Calculated properties

| crystal | symmetry | theory | remark | result |
|---|---|---|---|---|
| LuSc2N3 | P-3m1 | PET-OMat-S (machine-learned potential) | without LO-TO splitting | highest-frequency Γ mode without LO–TO splitting 625 cm^-1 |
| ZrTiN2Cl2 | Pmm2 | GGA-PBE | - | D_calc 3.15 g/cm3; energy of cohesion 5.81 eV/atom |